DFT-r2SCAN run on NbIrZn2 (space group F-43m, No. 216) finished: V/N = 15 Å^3/atom
DFT-HSE06 run on K4UO5 (space group I4/m, No. 87) finished: V/N = 19 Å^3/atom
DFT-r2SCAN run on Ti6NiCd2 (space group I4/mmm, No. 139) finished: V/N = 17 Å^3/atom
r²SCAN+rVV10 run on C14H13N3O4S2 (space group P-1, No. 2) finished: V/N = 10 Å^3/atom
r²SCAN+U run on Mn4(P4O13)(PO4)(P2O7) (space group P-1) finished: V/N = 12 Å^3/atom
DFT-r2SCAN run on Cs2TlCa2F7 (space group I4/mmm, No. 139) finished: V/N = 20 Å^3/atom
BEEF-vdW run on Ag2In4Ni2BiSb3 (space group C2, No. 5) finished: V/N = 23 Å^3/atom
PET-OMAD-S (machine-learned potential) run on Li4Y3LuPt4Ge4 (space group P-43m, No. 215) finished: V/N = 17 Å^3/atom
DFT-r2SCAN run on TiNb4 (space group C2/m), -0.8% uniaxial strain along [100] finished: V/N = 18 Å^3/atom
DFT-r2SCAN run on AgGa6 (space group P4/mmm, No. 123) finished: V/N = 18 Å^3/atom
DFT-r2SCAN run on Ce3NdSm4N8 (space group R-3m, No. 166) finished: V/N = 16 Å^3/atom
DFT-PBEsol run on ordered In0.5Ga0.25Al0.25P0.75Sb0.25 (space group Cm, No. 8), -2% biaxial strain in the (001) plane finished: V/N = 24 Å^3/atom